Simulation summary

| formula | symmetry | system | theory | cubic forces at classical thermal displacements percent of harmonic | four phonon percent of heat carrying phonons scattering | tunnelling percent of conductivity |
|---|---|---|---|---|---|---|
| MnAlSi | I4mm | at 600 K | r2SCAN meta-GGA | 16 | 11 | 1 |